Simulation summary

With PET-OMat-S (machine-learned potential), we obtain for ordered Mg<sub>0.75</sub>Zn<sub>0.25</sub>O (Pm-3m) a unit cell volume (8 atoms) of 78.32 Å³.

With rev-vdW-DF2, we obtain for orthorhombic molybdenum hemicarbide a unit cell volume of 148.8 Å³ and a number of formula units Z of 4.

With DFT-r2SCAN, we obtain for TaNiAl (Cmcm) a volume of the conventional unit cell of 332.9 Å³, a number of atoms in the cell of 24 and a volume per atom of 13.87 Å³.

Calculations on double perovskite La<sub>2</sub>MnTiO<sub>6</sub> with r²SCAN+U yield a cell volume (Z = 2) of 255.8 Å³.

With DFT-r2SCAN, we obtain for Rh<sub>2</sub>Pd<sub>3</sub> (I4/mmm) a conventional cell volume of 144.3 Å³, a number of formula units Z of 2 and a volume per atom of 14.43 Å³.

With r²SCAN+rVV10, we obtain for Ba<sub>2</sub>CaCl<sub>6</sub> (P2<sub>1</sub>/c) a cell volume V of 524.7 Å³ and a number of atoms in the cell of 18.

With DFT-r2SCAN, we obtain for Ga4GeSb2Te (I-42m) a cell volume (Z = 2) of 443.3 Å³.

With DFT-r2SCAN, we obtain for CaSc<sub>3</sub>In<sub>4</sub> (R-3m) a unit cell volume (hexagonal axes, 24 atoms) of 567.1 Å³.

With MACE-MPA-0 (machine-learned potential), we obtain for LaNi<sub>2</sub>Zn (P6<sub>3</sub>/mmc) a conventional cell volume of 397.8 Å³ and a number of atoms in the cell of 24.

Calculations on PbHg<sub>2</sub>ZnTe<sub>4</sub> (R3m) with DFT-r2SCAN yield a unit cell volume (hexagonal axes, 24 atoms) of 685.5 Å³ and a volume per atom of 28.56 Å³.

Calculations on HfRu3C (Pm-3m) with DFT-r2SCAN yield a unit cell volume (5 atoms) of 66.89 Å³.

With DFT-r2SCAN, we obtain for Hf<sub>4</sub>ZrN<sub>4</sub> (I4/m) a volume of the conventional unit cell (18 atoms) of 233.6 Å³ and a volume per atom of 12.98 Å³.